Calculations on BiInMnZr3Hf3 [#143] (superlattice with 2/2 periodicity) with MACE-MPA-0 (machine-learned potential) yield a bulk modulus B0 of 100 GPa.